DFT results

Ga4NPSbAs (I-4) was studied in M06-SX (remark: doubtful), where its hole effective mass (harmonic mean over directions) equals 0.312 m_0. Within DFT-r2SCAN, Sc<sub>3</sub>Ru<sub>4</sub>In (R-3m) is found to have a plasma frequency ω<sub>p</sub> of 3.98 eV, an rms electron group velocity at E<sub>F</sub> of 3.57 ×10⁵ m/s, a ρ<sub>0</sub> × λ of 11.9 ×10⁻¹⁶ Ω m², an ω<sub>p</sub>,min of 3.95 eV, a maximum plasma frequency of 4.00 eV and a figure of merit ρλ along the optimal transport axis of 11.8 ×10⁻¹⁶ Ω m². LiCaCoH<sub>6</sub> (F-43m) ((110) in-plane biaxial strain of -2%) was studied in PBE0, where its theoretical minimum direct band gap equals 5.248 eV. Within r²SCAN+rVV10, Ga5PAs4 (Imm2) (+1.5% biaxial strain in the (001) plane) is found to have a theoretical minimum direct band gap of 0.952 eV. In experiments on GaP0.2As0.8 (alloy, F-43m), the band gap is 1.67 eV (polycrystal, 1e+17 carriers per cm³, 300 K, direct, electroreflectance). BaIr<sub>2</sub>Al<sub>5</sub> (Immm) was studied in DFT-r2SCAN, where its cell volume per atom equals 21 Å³ per atom. Within r²SCAN with HSE06 band edges, an O vacancy in BaIn<sub>2</sub>O<sub>4</sub> (P2<sub>1</sub>/m) (site multiplicity 2, Wyckoff letter e, coordinates 0.64 0.25 0.07) (remark: further charges may be stable) is found to have a free-to-bound emission linewidth at 300 K (hole capture in charge state +1) of 0.56 eV. NbAu3 (P4/nmm) was studied in DFT-HSE06, where its E<sub>f</sub> equals 0.0 eV atom⁻¹. An ultrathin sheet of Nb<sub>4</sub>GeSe<sub>8</sub> (C2/m) (1 ML) was studied in rVV10, where its cleaving energy equals 0.5 J m⁻². Within DFT-r2SCAN, Mn<sub>3</sub>Co (0 0 1) (P4/mmm) is found to have a γ<sub>surf</sub> of 1.9 J m⁻². Within r²SCAN+rVV10, SrPb(BO<sub>3</sub>)<sub>2</sub> (R-3) is found to have a cell volume per atom of 13 Å³ per atom. K2Ag2PaSe4 (C2/m) was studied in r²SCAN+rVV10, where its occupied Pa 5f band centre relative to the VBM equals -0.94 eV, its Se 4p PDOS per atom integrated over occupied states equals 4.8 and its occupied Se 4p band centre relative to the VBM equals -3.17 eV. Ca<sub>3</sub>ZnSi<sub>2</sub> (Pnma) was studied in DFT-r2SCAN, where its bulk resistivity times mean free path along the axis where the product is largest equals 203 ×10⁻¹⁶ Ω m². NiPtGeO<sub>6</sub> (P-31c) was studied in r²SCAN+U, where its shear elastic modulus equals 81.1 GPa, its elastic modulus equals 209 GPa, its Poisson's ratio equals 0.29, its density ρ equals 7.60 g/cc, its bulk modulus of elasticity equals 152 GPa and its universal anisotropy equals 0.54. Within revTPSS, CaSbO2Cl (P21/m) (-2% biaxial strain in the (001) plane) is found to have a theoretical E<sub>g</sub> of 3.4 eV. ScCuZn<sub>11</sub> (C2/m) was studied in DFT-r2SCAN, where its electric field gradient (EFG) V<sub>zz</sub> at scandium nuclei equals -0.51 ×10²¹ V/m², its electric field gradient asymmetry η at the scandium nucleus equals 0.47, its magnitude of the Sc quadrupole coupling constant equals 2.70 MHz, its highest Sc NQR frequency equals 0.564 MHz, its electric field gradient (EFG) V<sub>zz</sub> at copper nuclei equals -0.89 ×10²¹ V/m² and its electric field gradient asymmetry η at the copper nucleus equals 0.18. RaPb<sub>2</sub>Se<sub>3</sub> (Immm) was studied in r²SCAN+rVV10, where its electron DOS effective mass equals 0.89 m_0, its N<sub>C</sub> (300 K) equals 2.1e+19 cm⁻³, its energy difference between the first and second conduction bands equals 0.08 eV, its hole mass equals 0.48 m_0, its hole DOS mass m<sub>dh</sub> equals 0.86 m_0 and its N<sub>V</sub> (300 K) equals 2e+19 cm⁻³.